[r2SCAN+rVV10 shifted to the HSE06 gap] monoclinic KAgMgCl₆ (space group C2, monoclinic): onset of direct absorption at 10 per μm = 1.42 eV, efficiency of an ideal solar cell 0.5 μm thick by direct absorption = 27.4 %
[r2SCAN shifted to the HSE06 gap] Sr3CdRhO6 (space group R-3c): onset of direct absorption at 10 per μm = 1.63 eV, efficiency of an ideal solar cell 0.5 μm thick by direct absorption = 22.1 %
[r2SCAN shifted to the HSE06 gap] cubic Rb₆MgF₈ (space group Fm3̄m, cubic): onset of direct absorption at 10 per μm = 9.24 eV, direct absorption at 589 nm = 0.00 per μm, efficiency of an ideal solar cell 0.5 μm thick by direct absorption = 0.0 %
[r2SCAN shifted to the HSE06 gap] RbMgBO3 (space group P213): onset of direct absorption at 10 per μm = 7.71 eV, direct absorption at 589 nm = 0.00 per μm, efficiency of an ideal solar cell 0.5 μm thick by direct absorption = 0.0 %
[r2SCAN+U shifted to the HSE06 gap] Y₃Fe₂Al₃O₁₂ garnet: onset of direct absorption at 10 per μm = 4.38 eV, direct absorption at 589 nm = 0.00 per μm, efficiency of an ideal solar cell 0.5 μm thick by direct absorption = 0.0 %
[r2SCAN shifted to the HSE06 gap] cubic Fr₂MnFe(CN)₆ (space group Fm3̄m, cubic): onset of direct absorption at 10 per μm = 5.38 eV, direct absorption at 589 nm = 0.00 per μm, efficiency of an ideal solar cell 0.5 μm thick by direct absorption = 0.0 %
[r2SCAN shifted to the HSE06 gap] Ba2TiSnO6 (space group Fm-3m): onset of direct absorption at 10 per μm = 4.89 eV, direct absorption at 589 nm = 0.00 per μm, efficiency of an ideal solar cell 0.5 μm thick by direct absorption = 0.0 %
[r2SCAN shifted to the HSE06 gap + SOC] orthorhombic Zr₂At₃Cl₃ (space group Amm2, orthorhombic): onset of direct absorption at 10 per μm = 0.83 eV, efficiency of an ideal solar cell 0.5 μm thick by direct absorption = 21.7 %
[r2SCAN+rVV10 shifted to the HSE06 gap] Ba6ZrS8 (space group Fm-3m): onset of direct absorption at 10 per μm = 3.52 eV, direct absorption at 589 nm = 0.00 per μm, efficiency of an ideal solar cell 0.5 μm thick by direct absorption = 2.5 %
[r2SCAN shifted to the HSE06 gap] monoclinic Rb₂Li₂SrF₇ (space group C2/m, monoclinic): onset of direct absorption at 10 per μm = 1.01 eV, efficiency of an ideal solar cell 0.5 μm thick by direct absorption = 27.5 %
[r2SCAN+rVV10 shifted to the HSE06 gap] cubic Fr₂NaCmBr₆ (space group Fm3̄m, cubic): onset of direct absorption at 10 per μm = 6.25 eV, direct absorption at 589 nm = 0.00 per μm, efficiency of an ideal solar cell 0.5 μm thick by direct absorption = 0.0 %
[r2SCAN+U shifted to the HSE06 gap] monoclinic KUCl₄ (space group C2/c, monoclinic): onset of direct absorption at 10 per μm = 0.85 eV, efficiency of an ideal solar cell 0.5 μm thick by direct absorption = 25.3 %
[r2SCAN+rVV10 shifted to the HSE06 gap] monoclinic CuClF₄ (space group P2/c, monoclinic): onset of direct absorption at 10 per μm = 1.46 eV, efficiency of an ideal solar cell 0.5 μm thick by direct absorption = 32.2 %
[r2SCAN+rVV10 shifted to the HSE06 gap] RbRuHCl6 (space group P-1): onset of direct absorption at 10 per μm = 1.96 eV, efficiency of an ideal solar cell 0.5 μm thick by direct absorption = 25.8 %
[r2SCAN shifted to the HSE06 gap] cubic K₄NpTa₃O₁₂ (space group Im3̄m, cubic): onset of direct absorption at 10 per μm = 4.63 eV, direct absorption at 589 nm = 0.00 per μm, efficiency of an ideal solar cell 0.5 μm thick by direct absorption = 4.2 %
[r2SCAN shifted to the HSE06 gap] pyrochlore Cd₂Ta₂O₇: onset of direct absorption at 10 per μm = 4.90 eV, direct absorption at 589 nm = 0.00 per μm, efficiency of an ideal solar cell 0.5 μm thick by direct absorption = 0.0 %
[r2SCAN+rVV10 shifted to the HSE06 gap] triclinic Cu₂TeCl₂ (space group P1̄, triclinic): onset of direct absorption at 10 per μm = 0.63 eV, direct absorption at 589 nm = 58 per μm, efficiency of an ideal solar cell 0.5 μm thick by direct absorption = 10.9 %
[r2SCAN shifted to the HSE06 gap] cubic CaPuF₆ (space group Fm3̄m, cubic): onset of direct absorption at 10 per μm = 7.52 eV, direct absorption at 589 nm = 0.00 per μm, efficiency of an ideal solar cell 0.5 μm thick by direct absorption = 0.0 %